Computed values

[DFT (PBEsol)] Ti8Co3Ni (C2/m) (remark: doubtful: it relaxed to a cell whose proportions differ from the given one's by over 8%): magnetic moment per formula unit = 0.22 μB
[r2SCAN+rVV10] K3Y3PuSe8 (R-3m): net moment per formula unit = 0.00 μB
[DFT (PBEsol)] trigonal Co2Fe3Pd (#164) (remark: another spin order may be lower): magnetic moment = 12.25 μB per formula unit
[DFT (r2SCAN)] Cr2Co3Cu (P4/mmm) (remark: another spin order may be lower): net moment = 2.68 μB/formula unit